First-principles data

r2SCAN predicts that rhombohedral Hf5Ga2C3 (R-3m, no. 166) has a S_vib(50 K) of 26 J/(mol K), a S_vib(100 K) of 91 J/(mol K), a S_vib(200 K) of 197 J/(mol K), a S_vib(298 K) of 274 J/(mol K), a S_vib(600 K) of 431 J/(mol K) and a S_vib(1000 K) of 554 J/(mol K).
r2SCAN gives orthorhombic MgZnHfO4 (Imma, no. 74) a S_vib(50 K) of 8.4 J/(mol K), a S_vib(100 K) of 30.8 J/(mol K), a S_vib(200 K) of 84.0 J/(mol K), a S_vib(298 K) of 132.3 J/(mol K), a S_vib(600 K) of 237.3 J/(mol K) and a S_vib(1000 K) of 322.7 J/(mol K).
r²SCAN+rVV10 predicts that CaGeSe2 (Pmn21) has a S_vib(50 K) of 21.2 J/(mol K), a S_vib(100 K) of 60.8 J/(mol K), a S_vib(200 K) of 118.8 J/(mol K), a S_vib(298 K) of 156.4 J/(mol K), a S_vib(600 K) of 224.8 J/(mol K) and a S_vib(1000 K) of 275.2 J/(mol K).
r2SCAN gives monoclinic Sr3CaCu2O6 (Cm, no. 8) a S_vib(50 K) of 14 J/(mol K), a S_vib(100 K) of 68 J/(mol K), a S_vib(200 K) of 186 J/(mol K), a S_vib(298 K) of 281 J/(mol K), a S_vib(600 K) of 473 J/(mol K) and a S_vib(1000 K) of 622 J/(mol K).